{"formula": "Y4IrGa12", "sg": "Im-3m", "xc": "r2SCAN meta-GGA", "cell volume (Z = 2) [Å³]": 627.3}
{"formula": "WC", "sg": "Fm-3m", "xc": "GGA-PBEsol", "cell volume V [Å³]": 82.18, "number of atoms in the cell": 8}
{"formula": "triclinic Zn₆SiGe₂O₁₂", "sg": "P1", "xc": "r2SCAN+D3(BJ)", "unit cell volume [Å³]": 540.7, "number of formula units Z": 2, "volume per atom [Å³]": 12.87}
{"formula": "tetragonal silver aluminum sulfide (AgAlS₂)", "sg": "P4̄m2", "xc": "r2SCAN+rVV10", "unit cell volume (4 atoms) [Å³]": 83.68, "volume per atom [Å³]": 20.92}
{"formula": "triclinic strontium cobalt technetium oxide (Sr₂CoTcO₆)", "sg": "P1̄", "xc": "r2SCAN+U", "volume of the conventional unit cell [Å³]": 122.0, "number of formula units Z": 1}
{"formula": "hexagonal potassium nickel antimonide (KNiSb)", "sg": "P6₃/mmc", "xc": "r2SCAN+rVV10", "unit-cell volume (Z = 2) [Å³]": 165.7}
{"formula": "monoclinic Cu₂SnGeO₄", "sg": "Cm", "xc": "rev-vdW-DF2", "volume of the unit cell [Å³]": 245.7, "number of formula units Z": 2, "volume per atom [Å³]": 15.36}
{"formula": "orthorhombic CsSb₂Br₅Cl₂", "sg": "Fmm2", "xc": "r2SCAN+rVV10", "volume of the unit cell [Å³]": 1406, "number of formula units Z": 4}
{"formula": "orthorhombic Rh-Ni compound Rh₅Ni₃", "sg": "Cmm2", "xc": "GGA-PBE", "conventional cell volume (16 atoms) [Å³]": 207.9, "volume per atom [Å³]": 13.00}
{"formula": "monoclinic LiHF", "sg": "C2/m", "xc": "PBEsol+D4", "unit cell volume (12 atoms) [Å³]": 101.8}
{"formula": "Pb3SeTe2", "sg": "P-3m1", "xc": "PET-OMat-S (machine-learned potential)", "unit-cell volume (6 atoms) [Å³]": 201.2, "volume per atom [Å³]": 33.54}
{"formula": "orthorhombic neodymium cobalt germanide (Nd₂Co₃Ge₅)", "sg": "Ibam", "xc": "r2SCAN meta-GGA", "unit cell volume (40 atoms) [Å³]": 675.6}
{"formula": "monoclinic Hf-Zr-Ni compound HfZr₃Ni₆", "sg": "Cm", "xc": "N12", "cell volume [Å³]": 297.2, "number of formula units Z": 2}
{"formula": "Co2Al5", "sg": "P63/mmc", "xc": "vdW-DF-cx", "cell volume [Å³]": 380.8, "number of atoms in the cell": 28}
{"formula": "hexagonal rubidium sodium hydride (RbNa₅H₆)", "sg": "P6̄2m", "xc": "DFT-LDA", "unit cell volume [Å³]": 178.5, "number of atoms in the cell": 12}
{"formula": "B2 PdAl", "xc": "GGA-PBEsol", "cell volume V (2 atoms) [Å³]": 28.20}
{"formula": "monoclinic Sc₅N₃S₃", "sg": "Cm", "xc": "r2SCAN meta-GGA", "volume of the conventional unit cell (Z = 2) [Å³]": 342.8, "volume per atom [Å³]": 15.58}
{"formula": "tetragonal tantalum nickel aluminum germanide (Ta₂Ni₄AlGe₅)", "sg": "I4/mmm", "xc": "r2SCAN meta-GGA", "cell volume [Å³]": 328.8, "number of atoms in the cell": 24}
{"formula": "FePaTcO6", "sg": "P-31c", "xc": "r2SCAN+U", "conventional cell volume [Å³]": 215.6, "number of formula units Z": 2}
{"formula": "KMo3Se3", "sg": "P63/m", "xc": "r2SCAN meta-GGA", "unit cell volume [Å³]": 328.0, "number of formula units Z": 2, "volume per atom [Å³]": 23.43}
{"formula": "Au2Al2SSe3", "sg": "C2", "xc": "SevenNet-l3i5+D3(BJ) (machine-learned potential)", "volume of the conventional unit cell [Å³]": 359.7, "number of atoms in the cell": 16}
{"formula": "MgCu2Al", "sg": "P63/mmc", "xc": "r2SCAN meta-GGA", "volume of the unit cell (Z = 2) [Å³]": 117.7}
{"formula": "tetragonal niobium platinum silicide (NbPt₅Si₂)", "sg": "P4/mcc", "xc": "r2SCAN+rVV10", "unit cell volume (Z = 2) [Å³]": 238.1}
{"formula": "tetragonal Sc-Rh-Ga compound Sc₃Rh₂Ga", "sg": "P4/mmm", "xc": "r2SCAN meta-GGA", "cell volume V [Å³]": 103.6, "number of atoms in the cell": 6}